Calculated properties

compound, symmetry, theory, result
Sc2GaSn3, "I41/amd, tetragonal", r2SCAN, cell volume V 530.2 Å³; number of formula units Z 4
NbMn2, "P63/mmc, hexagonal", PBE, unit cell volume 159.0 Å³; number of atoms in the cell 12
rhombohedral germanium telluride, -, PET-OMAD-S (machine-learned potential), "cell volume (hexagonal axes, Z = 3) 156.5 Å³"
ZrNbCN, "P4/mmm, tetragonal", WC, volume of the unit cell 46.23 Å³; number of atoms in the cell 4
Ga7C, "P-1, triclinic", r2SCAN, unit cell volume 872.6 Å³; number of formula units Z 6; volume per atom 18.18 Å³
CsNiAs, "P-1, triclinic", r2SCAN, volume of the unit cell 181.9 Å³; number of atoms in the cell 6
TiRuO4, "P21/c, monoclinic", MACE-MPA-0 (machine-learned potential), conventional cell volume 130.0 Å³; number of formula units Z 2; volume per atom 10.84 Å³
B1 calcium telluride, -, PBEsol, unit-cell volume 250.0 Å³; number of atoms in the cell 8
KIn2TaSe4, "I-42m, tetragonal", PBEsol, unit cell volume 469.4 Å³; number of formula units Z 2; volume per atom 29.34 Å³
CaAuSi, "P-6m2, hexagonal", optPBE-vdW, unit-cell volume (3 atoms) 64.29 Å³
GdGaAl3, "I4mm, tetragonal", PBEsol, cell volume V (Z = 2) 191.8 Å³
CaCuGa, "Imm2, orthorhombic", r2SCAN, unit cell volume (Z = 4) 233.3 Å³
ThRhSi3, "I4mm, tetragonal", r2SCAN, volume of the conventional unit cell 175.6 Å³; number of atoms in the cell 10; volume per atom 17.56 Å³
Pt2HgTe3, "P-3m1, trigonal", r2SCAN, unit cell volume (Z = 2) 304.9 Å³
Fe2Ni3Si3, Cmcm, r2SCAN, unit cell volume (Z = 4) 358.7 Å³
RbAlSiS4, "I-4, tetragonal", r2SCAN+rVV10, unit cell volume 363.7 Å³; number of atoms in the cell 14; volume per atom 25.98 Å³
HgZnSTe, "P3m1, trigonal", PBEsol, volume of the unit cell 105.7 Å³; number of formula units Z 1; volume per atom 26.43 Å³
TaTiN, "P4/nmm, tetragonal", r2SCAN, unit cell volume 75.90 Å³; number of atoms in the cell 6; volume per atom 12.65 Å³
Zn5BeSe4Br4, "P222, orthorhombic", HSE06, unit cell volume (28 atoms) 776.4 Å³
Sn2CGe, Fmm2, PBEsol, conventional cell volume (Z = 4) 392.7 Å³
SnZn5S3TeSe2, "Cm, monoclinic", r2SCAN, unit cell volume (24 atoms) 569.8 Å³; volume per atom 23.74 Å³
CdGa4ON4, "P63mc, hexagonal", r2SCAN, unit cell volume 242.8 Å³; number of formula units Z 2
La2Ni3RuP4, "P-4m2, tetragonal", r2SCAN, volume of the conventional unit cell (Z = 1) 157.6 Å³
Ba2Sc2Au2Te5Se, "Pm, monoclinic", PBEsol, unit cell volume 346.9 Å³; number of formula units Z 1